DFT results

LiAgCl4 (C2/c) was studied in r2SCAN+rVV10, where its in-plane m_e* equals 1.6 mₑ, its electron effective mass for density of states calculations equals 1.9 mₑ, its N_c at 300 K equals 6.4e+19 per cm³, its E_CB2 − E_CB1 equals 0.32 eV, its hole mass equals 1.9 mₑ and its in-plane m_h* equals 1.5 mₑ. Within r2SCAN+rVV10, ZnSbO2Cl (P21/m) is found to have an in-plane m_e* of 0.64 mₑ, an electron effective mass for density of states calculations of 0.67 mₑ, a N_c at 300 K of 1.4e+19 per cm³, an E_CB2 − E_CB1 of 0.87 eV, a hole mass of 1.1 mₑ and an in-plane m_h* of 0.86 mₑ. NbSe2IBr (P-1) was studied in r2SCAN+rVV10, where its in-plane m_e* equals 0.95 mₑ, its electron effective mass for density of states calculations equals 2.2 mₑ, its N_c at 300 K equals 8.1e+19 per cm³, its E_CB2 − E_CB1 equals 0.54 eV, its hole mass equals 1.9 mₑ and its in-plane m_h* equals 2.6 mₑ. Within r2SCAN+rVV10, TaS3 (P21/m) is found to have an in-plane m_e* of 0.63 mₑ, an electron effective mass for density of states calculations of 0.87 mₑ, a N_c at 300 K of 2e+19 per cm³, an E_CB2 − E_CB1 of 0.65 eV, a hole mass of 0.91 mₑ and an in-plane m_h* of 0.83 mₑ. Within r2SCAN+rVV10, C14H8N6Ni2 (C2/c) is found to have an in-plane m_e* of 2.4 mₑ, an electron effective mass for density of states calculations of 2.6 mₑ, a N_c at 300 K of 1.1e+20 per cm³, a separation between the lowest conduction band and the next one of the same spin of 0.05 eV, a ΔE from CBM to opposite-spin CBM of 0.04 eV and a hole mass of 39 mₑ. TmPaSe4 (C2/m) was studied in r2SCAN+rVV10, where its in-plane m_e* equals 4.8 mₑ, its electron effective mass for density of states calculations equals 12 mₑ, its N_c at 300 K equals 1.1e+21 per cm³, its E_CB2 − E_CB1 equals 0.02 eV, its hole mass equals 0.69 mₑ and its in-plane m_h* equals 0.62 mₑ. monoclinic Cl6 Cu1 Mg2 (C2/m, No. 12) was studied in r2SCAN+rVV10, where its in-plane m_e* equals 3.8 mₑ, its electron effective mass for density of states calculations equals 3.2 mₑ, its N_c at 300 K equals 1.4e+20 per cm³, its separation between the lowest conduction band and the next one of the same spin equals 4.53 eV, its hole mass equals 1.7 mₑ and its in-plane m_h* equals 1.3 mₑ. Ta2SiTe4 (P21/c) was studied in r2SCAN+rVV10, where its in-plane m_e* equals 0.30 mₑ, its electron effective mass for density of states calculations equals 0.83 mₑ, its N_c at 300 K equals 1.9e+19 per cm³, its E_CB2 − E_CB1 equals 0.02 eV, its hole mass equals 0.78 mₑ and its in-plane m_h* equals 0.66 mₑ.